Calculated properties

We ran r2SCAN on Al₃NiTi₂ in P6₃/mmc and found that its interband ε2 (3 eV) is 14 and its interband ε2 (5 eV) is 12.

We ran PBEsol+DMFT at 600 K with a fixed double counting on Cu₃Ni in R3̄m and found that its magnetic ions' share of the states at the poorer edge of the gap by DMFT, taken as 0 if there is no gap or a wide band sets it is 0.00 %.

When FeHf₂Si₂ in P4/mbm is calculated with r2SCAN, the field gradient Vzz (Hf) is -7.30 ×10²¹ V/m², the field gradient's asymmetry (Hf) is 0.66, the quadrupole coupling size (Hf) is 595 MHz, the highest NQR line (Hf) is 122 MHz, the field gradient Vzz (Fe) is -2.11 ×10²¹ V/m² and the field gradient's asymmetry (Fe) is 0.00.

We ran r2SCAN on the (112̄0) MgBe₂C₃N₆ surface in P3̄c1 and found that its surface energy is 0.77 J/m2.

When VMnSbO₆ in Pbcn is calculated with r2SCAN+U, the quadrupole coupling size (V) is 5.65 MHz, the highest NQR line (V) is 1.21 MHz, the field gradient Vzz (Sb) is -4.06 ×10²¹ V/m², the field gradient's asymmetry (Sb) is 0.60, the quadrupole coupling size (Sb) is 53.4 MHz and the highest NQR line (Sb) is 15.1 MHz.

We ran r2SCAN+rVV10 on the rhombohedral Ba₂PCl (0001)/rhombohedral alumina (011̄2) interface, lattice match 2 and found that its work of separation is 0.577 J/m², its shortest distance across is 2.34 Å and its interface dipole is -0.348 eV.

When Ca6Pd5Zn in Immm is calculated with r2SCAN, the absorption of a small sphere in water (400 to 700 nm) is 40 μm²/μm³ and the absorption of a small sphere in water (700 to 1350 nm) is 3.6 μm²/μm³.

When HgRbFr₂F₆ in Fm3̄m is calculated with r2SCAN, the sizes of spin moments (with spin-orbit coupling, Hg) is 0.33 μB and the net spin moment (with spin-orbit coupling) is 0.98 μB per formula unit.

We ran PBEsol on ordered Ge₀.₅Si₀.₅C in R3m (at 5 GPa) and found that its lowest optical phonon at the zone centre (negative if imaginary) is 159.9 cm⁻¹, its mean lattice thermal conductivity at 300 K is 201.4 W/(m K), its lattice thermal conductivity along the c axis at 300 K is 141.8 W/(m K) and its mean lattice thermal conductivity at 300 K with a single isotope of each element is 263.1 W/(m K).

When Pt₈Ge₂B in C2/m is calculated with r2SCAN, the quadrupole coupling size (B) is 1.10 MHz and the highest NQR line (B) is 0.608 MHz.

When the interface between magnesium and CdZnTe₂ (001) is calculated with r2SCAN, the interface energy is -0.57 J/m².

We ran HSE06, corrected for spin-orbit coupling on stibnite Sb2S3 in Pnma and found that its energy of formation is -0.25 eV/atom. Experiment gives Sb2S3 (Pnma) a formation enthalpy of -151.4 kJ/mol (stibnite, 298.15 K).

When GaNiLa₃ in C2/m is calculated with r2SCAN, the states at the Fermi level per eV per atom of its element (La 5d) is 0.98, the states at the Fermi level per eV per atom of its element (La 4f) is 0.12, the states at the Fermi level per eV per atom of its element (Ni 3d) is 0.36, the states at the Fermi level per eV per atom of its element (Ga 4s) is 0.022 and the states at the Fermi level per eV per atom of its element (Ga 4p) is 0.26.

We ran HSE06 on the (1 1 0) SnPtTe surface in P2₁3 (terminated by half a layer of Sn over Pt₂SnTe, from the bulk band edges) and found that its surface electron affinity is 4.42 eV.

We ran HSE06 on nickel sulfarsenide in Pmn2₁ and found that its calculated band gap is 0.00 eV.

We ran r2SCAN on GaSc₃O in Cmcm and found that its calculated band gap is 0.00 eV.